DFT results

Task: estimate the DFT-r2SCAN result for CoU2S5 (space group C2/c) (at 300 K).
Answer: frequency below which heat is carried (50%) 38 cm-1 and frequency below which heat is carried (90%) 171 cm-1

Task: estimate the r²SCAN+U result for SrMn2(P2O7)2 (space group P-1) (at 600 K).
Answer: frequency below which heat is carried (50%) 66 cm-1 and frequency below which heat is carried (90%) 424 cm-1